Ta3W2Ti (Cmm2) | optB88-vdW | unit cell volume (Z = 2) 206.1 Å³
NiSi (Immm) | r2SCAN | volume of the conventional unit cell (Z = 4) 99.26 Å³
U2RhC2 (I4/mmm) | r2SCAN (remark: doubtful) | cell volume (10 atoms) 151.9 Å³
LuPdAl (P-62m) | r2SCAN | unit-cell volume (Z = 3) 170.1 Å³ | volume per atom 18.90 Å³
Co3Mo2Br12 (P31m) | r2SCAN+U+rVV10 | unit-cell volume 452.7 Å³ | number of formula units Z 1
gamma-AlH3 | MACE-MPA-0 (machine-learned potential) | unit cell volume (Z = 6) 237.4 Å³
BaTe4O9 (C2/c) | revPBE+D3 | cell volume (112 atoms) 1876 Å³ | volume per atom 16.75 Å³
Cu2TlAlS4 (I-42m) | PBEsol+U | unit cell volume (Z = 2) 316.3 Å³
Ti2MoPt (P4/mmm) | MS1 | volume of the conventional unit cell (Z = 1) 62.13 Å³
InGaAl2N4 (P-6m2) | PET-OMAD-S+D3(BJ) (machine-learned potential) | unit cell volume 90.75 Å³ | number of atoms in the cell 8
Sr2ScNbO6 (P21/c) | r2SCAN | volume of the unit cell 262.0 Å³ | number of formula units Z 2
Ga2Al (C2/m) | PBEsol | volume of the conventional unit cell 102.5 Å³ | number of formula units Z 2
PrGaSi (Cmcm) | r2SCAN | unit cell volume (12 atoms) 294.2 Å³
LaIrNi (P-6m2) | GAM | unit cell volume 63.20 Å³ | number of formula units Z 1
SrZrO3 (Cmcm) | PBE | cell volume V 570.2 Å³ | number of formula units Z 8
Pd5Cu3 (P4/mmm) | HSEsol | unit cell volume (Z = 1) 107.1 Å³ | volume per atom 13.38 Å³
MgHgSe2 (I-42d) | HSE06 | volume of the unit cell 445.4 Å³ | number of formula units Z 4 | volume per atom 27.84 Å³
In2GaAlS6 (Cm) | MACE-MPA-0 (machine-learned potential) | unit cell volume (20 atoms) 434.1 Å³
Cd2Pb2S3Se (Pmm2) | PBEsol | unit cell volume 242.6 Å³ | number of formula units Z 1
AgCuZnSiTe3Se (P1) | r2SCAN | volume of the unit cell (8 atoms) 214.0 Å³
Sr (Fm-3m) | WC | volume of the unit cell 207.9 Å³ | number of atoms in the cell 4
Mg3Pb5O8 (Imm2) | PBEsol | cell volume V (32 atoms) 599.9 Å³ | volume per atom 18.75 Å³
C49 TiSi2 | r2SCAN | unit cell volume (Z = 4) 169.9 Å³
Nb2O5 (Pbam) | r2SCAN | conventional cell volume (Z = 2) 239.9 Å³